DFT-r2SCAN gives iron incorporated on the tin sublattice (Fe_Sn) in Sn₆SiO₈ (I-4m2, tetragonal) (1 out of 12) a total magnetization of the cell of 4 Bohr magnetons and a maximum site-projected spin moment of 3.303 Bohr magnetons.